Computed values

| formula | space group | system | method | remark | result |
|---|---|---|---|---|---|
| BaSb2B4O12 | #15 | electrons | HSE06 with spin–orbit coupling | - | Seebeck coefficient S at T = 300 K and doping concentration 1e+18 cm⁻³ -442 μV K⁻¹; Seebeck coefficient S at T = 300 K and doping concentration 1e+19 cm⁻³ -248 μV K⁻¹; Seebeck coefficient S at T = 300 K and doping concentration 1e+20 cm⁻³ -91 μV K⁻¹; Seebeck coefficient S at T = 300 K and doping concentration 1e+21 cm⁻³ -12 μV K⁻¹ |
| Rb2Hg2PdCl8 | #12 | electrons | r2SCAN with spin–orbit coupling | - | Seebeck coefficient S at T = 300 K and doping concentration 1e+18 cm⁻³ -699 μV K⁻¹; Seebeck coefficient S at T = 300 K and doping concentration 1e+19 cm⁻³ -501 μV K⁻¹; Seebeck coefficient S at T = 300 K and doping concentration 1e+20 cm⁻³ -301 μV K⁻¹; Seebeck coefficient S at T = 300 K and doping concentration 1e+21 cm⁻³ -91 μV K⁻¹ |
| Ba3Tb2O5Cl2 | #139 | holes | hybrid DFT (HSE06) | - | Seebeck coefficient S at T = 300 K and doping concentration 1e+18 cm⁻³ 651 μV K⁻¹; Seebeck coefficient S at T = 300 K and doping concentration 1e+19 cm⁻³ 453 μV K⁻¹; Seebeck coefficient S at T = 300 K and doping concentration 1e+20 cm⁻³ 260 μV K⁻¹; Seebeck coefficient S at T = 300 K and doping concentration 1e+21 cm⁻³ 101 μV K⁻¹ |
| Zn3BeS4 | #121 | holes | r2SCAN with spin–orbit coupling | - | Seebeck coefficient S at T = 300 K and doping concentration 1e+18 cm⁻³ 570 μV K⁻¹; Seebeck coefficient S at T = 300 K and doping concentration 1e+19 cm⁻³ 375 μV K⁻¹; Seebeck coefficient S at T = 300 K and doping concentration 1e+20 cm⁻³ 200 μV K⁻¹; Seebeck coefficient S at T = 300 K and doping concentration 1e+21 cm⁻³ 71 μV K⁻¹ |
| Y2BeO4 | #62 | holes | HSE06 with spin–orbit coupling | - | Seebeck coefficient S at T = 300 K and doping concentration 1e+18 cm⁻³ 636 μV K⁻¹; Seebeck coefficient S at T = 300 K and doping concentration 1e+19 cm⁻³ 439 μV K⁻¹; Seebeck coefficient S at T = 300 K and doping concentration 1e+20 cm⁻³ 248 μV K⁻¹; Seebeck coefficient S at T = 300 K and doping concentration 1e+21 cm⁻³ 107 μV K⁻¹ |
| Cd2Si2As3P | #5 | holes | HSE06 with spin–orbit coupling | - | Seebeck coefficient S at T = 300 K and doping concentration 1e+18 cm⁻³ 365 μV K⁻¹; Seebeck coefficient S at T = 300 K and doping concentration 1e+19 cm⁻³ 193 μV K⁻¹; Seebeck coefficient S at T = 300 K and doping concentration 1e+20 cm⁻³ 102 μV K⁻¹; Seebeck coefficient S at T = 300 K and doping concentration 1e+21 cm⁻³ 63 μV K⁻¹ |
| cubic Ba2BiTaO6 | - | holes | HSE06 with spin–orbit coupling | - | Seebeck coefficient S at T = 300 K and doping concentration 1e+18 cm⁻³ 478 μV K⁻¹; Seebeck coefficient S at T = 300 K and doping concentration 1e+19 cm⁻³ 283 μV K⁻¹; Seebeck coefficient S at T = 300 K and doping concentration 1e+20 cm⁻³ 114 μV K⁻¹; Seebeck coefficient S at T = 300 K and doping concentration 1e+21 cm⁻³ 35 μV K⁻¹ |
| CoB | #62 | holes | r2SCAN with spin–orbit coupling | The undoped crystal's own electrons and holes change the coefficient by 10 μV/K or more up to 10²¹ per cm³ at 300 K, up to 10²¹ at 600 K and up to 10²¹ at 900 K, and the second set's often at heavier doping and lower temperature too. Those values, of which some even have their sign reversed, hang on the overlap, and on giving electrons and holes the same relaxation time. r2SCAN can close a real gap. HSE06 gives these bands a gap of 0.11 eV | Seebeck coefficient S at T = 300 K and doping concentration 1e+18 cm⁻³ 4 μV K⁻¹; Seebeck coefficient S at T = 300 K and doping concentration 1e+19 cm⁻³ 6 μV K⁻¹; Seebeck coefficient S at T = 300 K and doping concentration 1e+20 cm⁻³ 29 μV K⁻¹; Seebeck coefficient S at T = 300 K and doping concentration 1e+21 cm⁻³ 96 μV K⁻¹ |
| Li3BP2O8 | P-1 | holes | HSE06 with spin–orbit coupling | The holes are so heavy that they may hop rather than move in bands, which the calculation assumes | Seebeck coefficient S at T = 300 K and doping concentration 1e+18 cm⁻³ 748 μV K⁻¹; Seebeck coefficient S at T = 300 K and doping concentration 1e+19 cm⁻³ 549 μV K⁻¹; Seebeck coefficient S at T = 300 K and doping concentration 1e+20 cm⁻³ 351 μV K⁻¹; Seebeck coefficient S at T = 300 K and doping concentration 1e+21 cm⁻³ 158 μV K⁻¹ |
| DyMoB4 | #55 | electrons | hybrid DFT (HSE06) | - | Seebeck coefficient S at T = 300 K and doping concentration 1e+18 cm⁻³ -556 μV K⁻¹; Seebeck coefficient S at T = 300 K and doping concentration 1e+19 cm⁻³ -360 μV K⁻¹; Seebeck coefficient S at T = 300 K and doping concentration 1e+20 cm⁻³ -182 μV K⁻¹; Seebeck coefficient S at T = 300 K and doping concentration 1e+21 cm⁻³ -63 μV K⁻¹ |
| rock-salt RbF | - | electrons | r2SCAN with spin–orbit coupling | - | Seebeck coefficient S at T = 300 K and doping concentration 1e+18 cm⁻³ -399 μV K⁻¹; Seebeck coefficient S at T = 300 K and doping concentration 1e+19 cm⁻³ -209 μV K⁻¹; Seebeck coefficient S at T = 300 K and doping concentration 1e+20 cm⁻³ -66 μV K⁻¹ |
| Th3P4 | #220 | holes | r2SCAN with spin–orbit coupling | The undoped crystal's own electrons and holes change the coefficient by 10 μV/K or more up to 10¹⁹ per cm³ at 600 K and up to 10²⁰ at 900 K, and the second set's often at heavier doping and lower temperature too. Those values, of which some even have their sign reversed, hang on the gap, and on giving electrons and holes the same relaxation time. r2SCAN usually makes a gap too narrow. HSE06 gives these bands a gap of 0.55 eV | Seebeck coefficient S at T = 300 K and doping concentration 1e+18 cm⁻³ 602 μV K⁻¹; Seebeck coefficient S at T = 300 K and doping concentration 1e+19 cm⁻³ 405 μV K⁻¹; Seebeck coefficient S at T = 300 K and doping concentration 1e+20 cm⁻³ 220 μV K⁻¹; Seebeck coefficient S at T = 300 K and doping concentration 1e+21 cm⁻³ 84 μV K⁻¹ |